DFT results

Calculations on Pt2ZrSSe5 [Cm] with rev-vdW-DF2 yield a unit cell volume (Z = 2) of 399.6 Å³ and a volume per atom of 22.20 Å³.
With PBEsol, we obtain for SnHf3O8 [Pmmm] a unit cell volume (12 atoms) of 128.0 Å³.
With PBEsol, we obtain for Al2ZnNiIr2Zr3 [Amm2] a unit cell volume (18 atoms) of 295.1 Å³ and a volume per atom of 16.39 Å³.
With PBEsol, we obtain for SnPb6Te7 [R-3] a unit cell volume (hexagonal axes) of 1390 Å³ and a number of atoms in the cell of 42.
With LAK, we obtain for w-boron nitride a unit cell volume (4 atoms) of 23.92 Å³.
Calculations on Cd5S2SeTe2 [R3m] with r2SCAN yield a unit cell volume (hexagonal axes) of 894.4 Å³, a number of formula units Z of 3 and a volume per atom of 29.81 Å³.
Calculations on Ga3InAs3Sb [Cm] with PBEsol yield a unit cell volume of 410.2 Å³ and a number of formula units Z of 2.
Calculations on Fe8Nb3Zr [P3m1] with PBEsol yield a unit cell volume (Z = 1) of 152.2 Å³ and a volume per atom of 12.68 Å³.